compound; symmetry; method; result
Hf₃TiGe₇TcF₃₂; P1, triclinic; r²SCAN+rVV10; "volume of the conventional unit cell 634.9 Å³; number of atoms in the cell 44"
K3In2I5; C2/m; r2SCAN meta-GGA; "volume of the conventional unit cell (20 atoms) 879.5 Å³; volume per atom 43.98 Å³"